Calculated properties

Calculations on CsTl2In3Br6 [C2/m, monoclinic] with r2SCAN+rVV10 yield a mean Bader atomic volume of cesium of 34.2 Å^3, a mean Bader atomic volume of thallium of 29.5 Å^3, a mean Bader atomic volume of indium of 29.9 Å^3 and a mean Bader atomic volume of bromine of 34.8 Å^3. Calculations on Mg3Si2 [C2/c, monoclinic] with r²SCAN yield a L* (CIELAB colour) of 82, an a* value of -2, a CIE 1976 b* coordinate of -4 and a CIELAB chroma of 5. Calculations on Nb5In [P4/mmm, tetragonal] with r²SCAN yield an average partial charge on niobium by Bader partitioning of 0.12 e and an average partial charge on indium by Bader partitioning of -0.60 e. With r²SCAN, we obtain for TlPuO [P4/nmm, tetragonal] a density of states at the Fermi level with spin-orbit coupling of 0.77 per eV per atom. Calculations on conduction electrons in As2Te5 [C2/m, monoclinic] with r2SCAN + spin-orbit coupling (remark: The undoped crystal's own electrons and holes change the coefficient by 10 μV/K or more up to 10²⁰ per cm³ at 300 K, up to 10²⁰ at 600 K and up to 10²⁰ at 900 K, and the second set's often at heavier doping and lower temperature too. Those values, of which some even have their sign reversed, hang on the overlap, and on giving electrons and holes the same relaxation time. r2SCAN can close a real gap. HSE06 gives these bands no gap) yield a maximum power factor per unit relaxation time (PF/τ) at 300 K of 9.7 ×10¹⁰ W/(m K² s), a maximum power factor per unit relaxation time (PF/τ) at 600 K of 25 ×10¹⁰ W/(m K² s) and a maximum power factor per unit relaxation time (PF/τ) at 900 K of 46 ×10¹⁰ W/(m K² s). With r²SCAN, we obtain for Ti6AlSi [P-6m2, hexagonal] a formation energy per atom of -0.38 eV atom⁻¹. Calculations on CaMgAu2Ga [I-4m2, tetragonal] with r²SCAN yield a free-carrier plasma frequency of 5.78 eV, an rms band velocity at the Fermi level of 7.54 ×10⁵ m/s, a resistivity–mean free path product (ρλ) of 11.9 ×10⁻¹⁶ Ω m², a ħω_p,min of 5.58 eV, a maximum Drude plasma frequency of 5.88 eV and a ρλ product along the best axis of 11.0 ×10⁻¹⁶ Ω m². With r²SCAN, we obtain for AgBi(CO3)2 [C2/c, monoclinic] an n-type DOS effective mass of 2.6 m_0, an effective density of states in the conduction band at 300 K of 1.1e+20 cm⁻³, an energy of the next conduction band above the lowest one of 0.87 eV, a hole mass of 3.8 m_0, a density-of-states mass md* for holes of 8.6 m_0 and a Nv at 300 K of 6.4e+20 cm⁻³.